Simulation summary

crystal  space group  system  theory  remark  result
ordered Zr$_{0.8}$Ti$_{0.2}$  Ibam, orthorhombic  -  r2SCAN  -  Drude plasma frequency 2.41 eV; root mean square (RMS) electron velocity on the Fermi surface 2.25 ×10⁵ m/s; product of electrical resistivity ρ and carrier mean free path λ 20.5 ×10⁻¹⁶ Ω m²; minimum plasma frequency 2.35 eV; ω$_p$,max 2.49 eV; resistivity × MFP along the best axis 18.7 ×10⁻¹⁶ Ω m²
BeCd$_3$S$_4$  I$\bar{4}$2m, tetragonal  Cl substitutional on S  HSE06  -  E(0/+) - E$_{VBM}$ 2.67 eV; donor ionization energy (0/+) 0.04 eV
silicon (Si)  -  H at an interstitial site paired with a substitutional N atom  HSE06  -  association energy for p-type limit, E$_F$ = E$_v$ (energy cost of separating the pair) 1.03 eV; association energy for E$_F$ = E$_v$ + E$_g$/2 (energy cost of separating the pair) 2.07 eV; association energy for n-type limit, E$_F$ = E$_c$ (energy cost of separating the pair) 1.73 eV; association energy for neutral pair from neutral constituents (energy cost of separating the pair) 2.45 eV
BiGaNaSb$_3$(103) surface  Pnma, orthorhombic  -  r2SCAN+rVV10  -  specific surface energy 0.55 J/m²
CaBa$_2$Se$_3$  Fddd, orthorhombic  -  r2SCAN+rVV10  -  effective mass of electrons along the crystallographic b axis 0.40 m_0; electron effective mass m$_e$* along the a direction 0.44 m_0; effective electron mass in the c direction 0.46 m_0
Y$_7$LaO$_{12}$  C2/c, monoclinic  -  r2SCAN+rVV10  -  calculated E$_{gap}$ 4.55 eV
ZnCd$_2$MgO$_4$  Imma, orthorhombic  mobile holes (h⁺)  HSE06+SOC  -  900 K Seebeck coefficient when doped to 1e+18 carriers per cubic centimeter 826 μV/K; 900 K Seebeck coefficient when doped to 1e+19 carriers per cubic centimeter 628 μV/K; 900 K Seebeck coefficient when doped to 1e+20 carriers per cubic centimeter 430 μV/K; 900 K Seebeck coefficient when doped to 1e+21 carriers per cubic centimeter 234 μV/K
GaCu$_4$Te$_5$  R3m, rhombohedral  -  r2SCAN+rVV10  -  Drude plasma frequency 3.58 eV; root mean square (RMS) electron velocity on the Fermi surface 4.70 ×10⁵ m/s; product of electrical resistivity ρ and carrier mean free path λ 19.1 ×10⁻¹⁶ Ω m²; minimum plasma frequency 1.93 eV; ω$_p$,max 4.17 eV; resistivity × MFP along the best axis 14.4 ×10⁻¹⁶ Ω m²
BaSrCuGa  R3m  -  r2SCAN+rVV10  -  Ba 5d contribution to N(E$_F$) in states per eV per Ba atom 0.90; Sr 4d contribution to N(E$_F$) in states per eV per Sr atom 0.62; Cu 3d contribution to N(E$_F$) in states per eV per Cu atom 0.11; Ga 4s contribution to N(E$_F$) in states per eV per Ga atom 0.034; Ga 4p contribution to N(E$_F$) in states per eV per Ga atom 1.04
RhCu$_2$TeO$_6$  P$\bar{1}$, triclinic  -  r2SCAN+U  -  occupation n_5p per Te atom 1.3; occupied Te 5p band center relative to the valence band maximum -6.62 eV; occupation n_2p per O atom 5.0; occupied O 2p band center relative to the valence band maximum -4.30 eV
RbDyS2  R-3m  -  r2SCAN+rVV10  -  phonon cut-off frequency ν$_{max}$ 297 cm⁻¹; highest zone-center longitudinal optical phonon frequency 297 cm⁻¹; first moment of the normalized phonon density of states 160 cm⁻¹; Debye temperature θ$_D$ from the average phonon frequency 307 K; width of the largest phonon bandgap 31 cm⁻¹; phonon zero-point energy E$_{ZP}$ 29.7 meV atom⁻¹
Li$_5$NCl$_2$  R$\bar{3}$m, rhombohedral  -  r2SCAN  -  band gap pressure coefficient -21.3 meV/GPa; calculated hydrostatic deformation potential of the gap (dE_g/dlnV) 0.85 eV; calculated volume deformation potential of the minimum direct band gap -3.77 eV; bulk modulus −V(∂P/∂V) 40.1 GPa
MnMgSi$_4$O$_{10}$  P4/ncc, tetragonal  -  r2SCAN+U  -  E$_{hull}$ 70 meV atom⁻¹; ρ 2.98 g cm⁻³
IrCl4F6  P21/c  193Ir Mössbauer spectrum  r2SCAN+rVV10  -  Ir isomer shift relative to Ir metal 0.31 mm/s
cubic ZnSe(110)/tetragonal CuAlSe$_2$(110) interface  -  -  r2SCAN+rVV10  -  separation work 1.12 J/m²; shortest interatomic distance across the interface 2.37 angstrom; interface dipole Δ -0.308 eV
yttrium fluoride (YF$_3$)  Cmcm, orthorhombic  600 K  r2SCAN  -  median mean free path of heat carriers 4.4 nm; median v$_g$ (heat carriers) 3.1 km s⁻¹; median relaxation time of heat-carrying phonons 1.3 ps
orthorhombic WTe$_2$(001)/orthorhombic BiInO$_3$(010) interface  -  -  r2SCAN+rVV10  this method failed a lab check: work of separation  separation work 0.424 J/m²
WAg$_2$CaS$_4$  Imm2, orthorhombic  -  r2SCAN  -  formation enthalpy -0.77 eV/atom
Al$_7$Pt  Fm$\bar{3}$m, cubic  -  rev-vdW-DF2  doubtful: it includes the strain energy of another functional's geometry  formation enthalpy -0.23 eV/atom
PdCaSeO$_6$  P312, trigonal  -  r2SCAN  -  E$_{hull}$ 60 meV atom⁻¹; cohesion energy 4.16 eV/atom; ρ 4.91 g cm⁻³
IrNbRu$_3$Cu$_3$  P3m1, trigonal  -  LDA  doubtful: it includes the strain energy of another functional's geometry  ΔH$_{mix}$ relative to Cu$_3$Ru$_3$Ir$_2$ (P$\bar{3}$m1) and Cu$_3$Ru$_3$Nb$_2$ (P$\bar{3}$m1) 15.97 meV atom⁻¹
AsTe  P-3m1  -  r2SCAN+rVV10  -  shortest As–As bond length 2.62 angstrom; distance between the nearest arsenic and tellurium atoms 2.82 angstrom
Lu$_2$O$_4$  C2/m, monoclinic  -  HSE06  -  calculated minimum direct band gap 5.96 eV
Co$_3$Rh$_3$MoTi  P$\bar{4}$m2, tetragonal  -  SevenNet-0 (machine-learned potential)  without LO-TO splitting  ω$_{max}$(Γ) 213 cm⁻¹
MgSb6S8I4  P-1  -  r2SCAN+rVV10  -  mean Bader atomic volume of magnesium 5.9 Å^3; mean Bader atomic volume of antimony 22.7 Å^3; mean Bader atomic volume of sulfur 28.3 Å^3; mean Bader atomic volume of iodine 42.6 Å^3
InLiSSe  I2$_1$2$_1$2$_1$, orthorhombic  -  HSE06  -  formation enthalpy -1.04 eV/atom
X1-holmium monosilicate  -  600 K  r2SCAN  -  cutoff frequency for 50% of the phonon heat transport in 100 nm grains 66 cm⁻¹; cutoff frequency for 90% of the phonon heat transport in 100 nm grains 415 cm⁻¹
La$_8$As$_3$NSe$_4$  R$\bar{3}$m, rhombohedral  -  r2SCAN+rVV10  -  L* (CIELAB colour) 54; CIELAB a* (+ red, − green) -9; colour coordinate b* -7; metric chroma C*$_{ab}$ 11
Rh(O2)F4  P-1  -  r2SCAN+rVV10  -  ratio of bulk modulus to shear modulus 1.98; P-wave velocity V$_P$ 3.19 km s⁻¹; speed of sound (transverse waves) 1.75 km s⁻¹; mean sound speed 1.95 km s⁻¹; θ$_D$ 242 K; κ$_{min}$ 0.64 W/(m·K)
K$_2$Hg$_2$SO$_3$Cl$_4$  P2$_1$/m, monoclinic  -  HSE06  -  electronic dielectric constant 3.06; RI 1.75; birefringence 0.131; reflectivity below the band gap 0.074; electronic polarizability 26.9 Å³ per formula unit
Sn$_3$InSe$_6$  P2$_1$/m, monoclinic  -  r2SCAN+rVV10  -  DOS at the Fermi level 0.11 per eV per atom
BeZnSi$_2$N$_4$  I$\bar{4}$, tetragonal  -  r2SCAN  -  ρ 4.18 g cm⁻³; formation energy ΔE$_{cp}$ relative to the most competing phases 51 meV atom⁻¹; cohesion energy 5.35 eV/atom